Calculated properties

compound & space group & case & lab value & functional & remark & result \\
\hline
Sc$_4$GaAlO & #63 & - & - & r²SCAN & - & interband ε2 (3 eV) 11; interband ε2 (5 eV) 8.3 \\
BiP$_3$O$_4$F$_4$ & #1 & - & - & rVV10 & - & volume 15.7 Å³ per atom \\
C$_7$H$_3$Cl$_2$N & #12 & - & - & r2SCAN+rVV10 & - & shear modulus 4.5 GPa; Young's modulus 12.0 GPa; Poisson ratio 0.33; density 1.71 g/cm³; hydrostatic bulk modulus 11.3 GPa; universal anisotropy index 10 \\
Ca$_2$Ag$_3$Sn$_2$ & #12 & - & - & r²SCAN & - & resistivity times mean free path along worst axis 50.5 ×10⁻¹⁶ Ω m² \\
ZrSi$_2$O$_6$ & #15 & - & - & r²SCAN & - & formation energy -3.23 eV per atom \\
CaLaO$_4$ & #8 & (010) face, 8.0 Å thick & - & AM05 & - & density of states within about 0.2 eV of the Fermi level 1.015 states/eV per atom \\
L12 CrPt3 & Pm-3m & +1.5% biaxial strain in the (110) plane & - & r²SCAN & - & lowest optical phonon at the zone centre (negative if imaginary) 110.6 cm⁻¹ \\
amorphous Hf68Al17Si15 oxynitride with 50% N & - & - & - & r2SCAN+rVV10 & a learned potential made the glass; this method failed its lab check; its conductivities tend to be low & Allen-Feldman thermal conductivity (600 K) 0.882 W/(m K) \\
Pt$_2$Pb$_3$Se$_2$Te$_3$ & #160 & - & - & HSE & - & calculated band gap 0.00 eV \\
Tl2PdCl4 & P4/mmm & - & - & r2SCAN+rVV10 & - & shear modulus 9.3 GPa; Young's modulus 24.1 GPa; Poisson ratio 0.29; density 5.26 g/cm³; hydrostatic bulk modulus 19.5 GPa; universal anisotropy index 0.39 \\
Fm-3m NbN(100) on P63mc AlN(10-10) & - & - & - & r2SCAN+rVV10 & - & shortest distance across 2.23 Å; interface dipole -0.579 eV \\
Cu$_2$InGaS$_4$ & #82 & - & - & GW (G₀W₀@r2SCAN) & - & quasiparticle weight at valence top 0.70; quasiparticle weight at conduction bottom 0.78 \\
interface of In$_x$Ga$_{1-x}$As (x = 0.0625) with Al$_x$Ga$_{1-x}$As (x = 0.625) on GaAs(001) & - & - & - & HSE06 with spin–orbit coupling & - & electron barrier from the first layer into the second 0.376 eV; hole barrier from the first layer into the second 0.387 eV; calculated first layer's gap 1.191 eV; calculated second layer's gap 1.955 eV \\
CsK$_2$AsO$_4$ & #121 & - & - & HSE & - & calculated smallest direct gap 5.236 eV; hole mass (harmonic mean over directions) 3.780 m_e \\
rhombohedral PdCoO$_2$ (0001) grown on fcc Au (111) & - & - & - & r2SCAN+rVV10 & - & work of separation 3.65 J/m²; shortest distance across 2.80 Å; contact potential -0.97 eV \\
ZrAuGe2 & P4/nmm & - & - & r²SCAN & - & plasma frequency 4.41 eV; rms Fermi velocity 5.83 ×10⁵ m/s; resistivity times mean free path 15.7 ×10⁻¹⁶ Ω m²; lowest plasma frequency 3.92 eV; highest plasma frequency 4.64 eV; resistivity times mean free path along best axis 14.6 ×10⁻¹⁶ Ω m² \\
La$_2$OSBr$_2$ & #26 & - & - & r2SCAN+rVV10 & - & formation energy -2.79 eV per atom \\
TaNb2V2 & Cmcm & - & - & PET-MAD-S 1.6 (machine-learned potential) & - & formation energy 0.01 eV per atom \\
Bi$_2$SnTe$_4$ & #63 & - & Bi2SnTe4 (R-3m): formation enthalpy = -170.5 kJ/mol (298 K, EMF); Bi2SnTe4 (trigonal, R-3m): density = 7.49 g/cm³ (calculated from lattice parameters) & r2SCAN+rVV10 & - & energy above hull 69 meV/atom; cohesive energy 2.86 eV/atom; density 7.19 g/cm³; formation energy with spin-orbit coupling -0.148 eV/atom \\
Ba8Rh3Pt & R-3m & - & - & r2SCAN+rVV10 & - & volume 41.4 Å³ per atom \\
Ge3O4 & Pbam & - & - & r²SCAN & - & bulk over shear modulus 2.27; longitudinal sound speed 4.87 km/s; transverse sound speed 2.56 km/s; mean sound speed 2.87 km/s; Debye temperature 364 K; minimum lattice thermal conductivity 1.0 W/(m K) \\
Ge2TeS2 & Cc & electrons & - & r2SCAN with spin–orbit coupling & - & Seebeck coefficient at 600 K (doping 1e+18 per cm³) -680 μV/K; Seebeck coefficient at 600 K (doping 1e+19 per cm³) -482 μV/K; Seebeck coefficient at 600 K (doping 1e+20 per cm³) -289 μV/K; Seebeck coefficient at 600 K (doping 1e+21 per cm³) -117 μV/K \\
KSe$_3$ & #5 & - & - & r2SCAN with spin–orbit coupling & The undoped crystal's own electrons and holes change the coefficient by 10 μV/K or more up to 10¹⁸ per cm³ at 600 K and up to 10¹⁹ at 900 K, and the second set's often at heavier doping and lower temperature too. Those values, of which some even have their sign reversed, hang on the gap, and on giving electrons and holes the same relaxation time. r2SCAN usually makes a gap too narrow. HSE06 gives these bands a gap of 1.12 eV & undoped Seebeck coefficient (third, 300 K) 284 μV/K; undoped Seebeck coefficient (third, 600 K) 228 μV/K; undoped Seebeck coefficient (third, 900 K) 14 μV/K \\
YRuRh2C & P4/mmm & - & - & GGA-PBEsol & doubtful: the average over energy may be far from the value at the Fermi level itself, and can even change the other way & density of states within about 0.4 eV of the Fermi level 0.535 states/eV per atom \\
a-IGTO (In:Ga:Sn = 48:36:16) & - & - & - & r²SCAN & a learned potential made the glass & static dielectric constant 14.077 \\
Pd$_2$Pt$_3$ & #139 & - & - & r²SCAN & - & volume 15.1 Å³ per atom \\
Zn$_2$MnTe$_3$ & #156 & - & - & r2SCAN+rVV10 & - & shear modulus 19.3 GPa; Young's modulus 51.1 GPa; Poisson ratio 0.32; density 5.42 g/cm³; hydrostatic bulk modulus 48.4 GPa; universal anisotropy index 0.72 \\
Hf$_2$CuBi & #11 & - & - & r²SCAN & - & mean Bader basin volume (Hf) 16.8 Å³; mean Bader basin volume (Cu) 19.0 Å³; mean Bader basin volume (Bi) 30.1 Å³ \\
Cd$_2$InSbO$_6$ & #146 & +1.5% uniaxial strain parallel to [0001] & - & GGA-PBEsol & - & volume 12.7 Å³ per atom \\
NaCrTiS$_4$ & #8 & - & - & r²SCAN & - & electron mass (along b) 0.30 m_e \\
AgAu$_4$ & #12 & - & - & r²SCAN & - & permittivity at 633 nm (ε1) -12; permittivity at 633 nm (ε2) 1.9 \\
HfNbCoSi$_2$ & #12 & - & - & r²SCAN & - & shear modulus 115 GPa; Young's modulus 288 GPa; Poisson ratio 0.25; density 8.68 g/cm³; hydrostatic bulk modulus 188 GPa; universal anisotropy index 0.21 \\